{"formula": "C2/m TaAs2(100)/Cmcm Y3Ge4(001)", "xc": "r2SCAN+rVV10", "work of separation [J/m²]": 2.20, "shortest distance across [Å]": 2.49, "contact potential [eV]": 0.849}
{"formula": "Pm-3m MgAg(100)/Fm-3m CdF2(111), fit 3", "xc": "r2SCAN+rVV10", "remark": "this method failed a lab check: work of separation", "work of separation [J/m²]": 1.85}
{"formula": "P-3m1 La2O2S(0001)/R-3m RbHoSe2(11-20), fit 4", "xc": "r2SCAN+rVV10", "work of separation [J/m²]": 0.756, "shortest distance across [Å]": 2.11, "interface dipole [eV]": -0.306}
{"formula": "Cccm SrGa2Te4(010) on P63mc ZnO(0001)B, fit 2", "xc": "r2SCAN+rVV10", "work of separation [J/m²]": 1.20, "shortest distance across [Å]": 2.50}
{"formula": "I-43d Bi4Si3O12(110)/F-43m SiC(110)", "xc": "r2SCAN+rVV10", "work of separation [J/m²]": 1.84, "shortest distance across [Å]": 1.67, "interface dipole [eV]": -1.66}
{"formula": "Pnma Mg2SiO4(100)/I4_1/amd HfSiO4(110)", "xc": "r2SCAN+rVV10", "work of separation [J/m²]": 0.71, "shortest distance across [Å]": 1.98, "interface dipole [eV]": -0.16}
{"formula": "F-43m AlSb(110)/F-43m ZnSe(100)", "xc": "r2SCAN+rVV10", "work of separation [J/m²]": 0.892, "shortest distance across [Å]": 2.38, "interface dipole [eV]": -1.14}
{"formula": "I-42d CuGaTe2(110)/I-42d CuInTe2(110)", "xc": "r2SCAN+rVV10", "work of separation [J/m²]": 0.96, "shortest distance across [Å]": 2.57, "interface dipole [eV]": 0.07}